Computed values

film of MgGeN₂ (010) [Pna2₁] on Fe₂O₃ (01-12) [R-3c] by r²SCAN+rVV10 -> W_sep 2.88 J/m^2, shortest interfacial contact distance 1.85 Å, interface dipole -0.605 eV
film of Sn (101) [I4₁/amd] on MgPd (110) [Pm-3m] by r²SCAN+rVV10 -> W_sep 1.76 J/m^2, shortest interfacial contact distance 2.59 Å, work function difference (Sn minus MgPd) -0.05 eV
film of BaMoO₄ (101) [I4₁/a] on SnO₂ (101) [P4₂/mnm] by r²SCAN+rVV10 -> W_sep 1.00 J/m^2, shortest interfacial contact distance 2.09 Å, interface dipole -2.28 eV
film of CoSn (0001) [P6/mmm] on SmSF (001) [P4/nmm] by r²SCAN+rVV10 (remark: this method failed a lab check: work of separation) -> W_sep 1.51 J/m^2
film of Bi₂Te₃ (0001) [R-3m] on Sb₂Se₃ (101) [Pnma] by r²SCAN+rVV10 -> W_sep 0.19 J/m^2, shortest interfacial contact distance 3.40 Å, interface dipole 0.05 eV
film of W (100) [Im-3m] on CaO (100) [Fm-3m] by r²SCAN+rVV10 (remark: this method failed a lab check: work of separation) -> W_sep 1.30 J/m^2
film of GaAs (110) [F-43m] on K₂O (111) [Fm-3m] by r²SCAN+rVV10 -> W_sep 0.29 J/m^2, shortest interfacial contact distance 3.34 Å, interface dipole 1.90 eV
film of Bi (0001) on VC (001) (rock salt structure) by r²SCAN+rVV10 -> W_sep 0.63 J/m^2, work of adhesion Wad (at most 2γ_metal) 0.62 J/m^2, Young's contact angle 0 °, vertical distance across the interface 2.78 Å
film of Mg₃P₂ (100) [Ia-3] on OsAs₂ (101) [Pnnm] by r²SCAN+rVV10 -> W_sep 1.74 J/m^2, shortest interfacial contact distance 2.25 Å, interface dipole -0.58 eV
film of Ni (100) [Fm-3m] on BaSrTi₂O₆ (110) [I4mm] [perovskite (100)] by r²SCAN+rVV10 (remark: this method failed a lab check: work of separation) -> W_sep 2.25 J/m^2
film of PbS (100) [Fm-3m] on NaBr (100) [Fm-3m] by r²SCAN+rVV10 -> W_sep 0.499 J/m^2, shortest interfacial contact distance 2.95 Å, interface dipole 0.189 eV
F-43m AgI(100) on P21/c Ag2SiS3(001) by r²SCAN+rVV10 -> W_sep 0.561 J/m^2, shortest interfacial contact distance 2.56 Å, interface dipole 0.482 eV
film of NiSi (111) [Pnma] on MgB₂ (10-10) [P6/mmm] by r²SCAN+rVV10 -> W_sep 3.54 J/m^2, shortest interfacial contact distance 1.91 Å, work function difference (NiSi minus MgB₂) -0.180 eV
film of GeSb₂Te₄ (0001) [R-3m] on LaAlO₃ (110) [Pm-3m] by r²SCAN+rVV10 -> W_sep 0.38 J/m^2, shortest interfacial contact distance 3.19 Å, interface dipole -0.16 eV
film of Nb₃Si₂ (111) [P4/mbm] on Sm₂O₂S (01-11) [P-3m1] by r²SCAN+rVV10 (remark: this method failed a lab check: work of separation) -> W_sep 1.53 J/m^2
Ti(0001) on NaCl(110) (rock salt structure) by r²SCAN+rVV10 (remark: this method failed a lab check: a work of adhesion's change between two substrates) -> W_sep 0.89 J/m^2, work of adhesion Wad (at most 2γ_metal) 0.89 J/m^2, Young's contact angle 129 °
film of PbZrO₃ (001) [Pbam] on BaWO₄ (001) [I4₁/a] by r²SCAN+rVV10 -> W_sep 1.34 J/m^2, shortest interfacial contact distance 2.30 Å, interface dipole 0.538 eV
film of TiAl (001) [P4/mmm] on MoS₂ (0001) [P6₃/mmc], fit 2 by r²SCAN+rVV10 (remark: this method failed a lab check: work of separation) -> W_sep 2.61 J/m^2
film of KF (100) [Fm-3m] on BN (0001) [P6₃/mmc] by r²SCAN+rVV10 -> W_sep 0.269 J/m^2, shortest interfacial contact distance 3.18 Å, interface dipole 0.0122 eV
film of Ta (100) [Im-3m] on HfO₂ (11-1) [P2₁/c] by r²SCAN+rVV10 (remark: this method failed a lab check: work of separation) -> W_sep 2.30 J/m^2
Fm-3m NdSb(100) on Fm-3m CoSi2(111) by r²SCAN+rVV10 -> W_sep 1.57 J/m^2, shortest interfacial contact distance 2.73 Å, work function difference (NdSb minus CoSi₂) -1.24 eV
film of AgCuS (010) [Cmcm] on SrO₂ (001) [I4/mmm] by r²SCAN+rVV10 -> W_sep 0.226 J/m^2, shortest interfacial contact distance 3.07 Å, interface dipole 0.302 eV
film of RuSb₂ (110) [Pnnm] on SiGe (110) [F-43m] by r²SCAN+rVV10 -> W_sep 1.41 J/m^2, shortest interfacial contact distance 2.32 Å, interface dipole -0.535 eV
film of CdS (110) [F-43m] on MgF₂ (101) [P4₂/mnm], fit 2 by r²SCAN+rVV10 -> W_sep 0.368 J/m^2, shortest interfacial contact distance 2.33 Å, interface dipole 0.111 eV